Compound & Space group & System & Functional & Result \\
\hline
Ca3Al2O6 & I4/mmm & O vacancy, site 8g at 0 0.5 0.08 & r²SCAN with HSE06 band edges & zero-phonon energy for hole capture at a centre of charge +1 2.84 eV; mean energy of the phonons coupled to hole capture by a centre of charge +1 62 meV \\
ScLiO$_{2}$ & I4$_{1}$/amd & N$_\text{O}$ center & r²SCAN with HSE06 band edges & zero-phonon line energy E$_{ZPL}$ for capture of an electron by the defect with charge 0 3.60 eV; avg. phonon energy (e⁻ capture at q = 0) 69 meV; E$_{em}$ (radiative e⁻ capture, initial charge 0) 2.32 eV \\